Computed values

La3YO6 (R-3, No. 148) was studied in r²SCAN+rVV10, where its unit-cell volume (hexagonal axes, Z = 6) equals 1041 Å³ and its volume per atom equals 17.35 Å³.